Simulation summary

We ran HSE06 on CaCd2Sb2 (space group #164) and found that its calculated least direct gap is 0.87 eV.